Crystal, Space group, Method, Electronic heat capacity coefficient γ [mJ/(mol K²)]
Co3AsTe4, I-42m, PBEsol+DMFT, 101.12
Hf3Zr3FeSb2, P-62m, PBEsol+DMFT, 27.891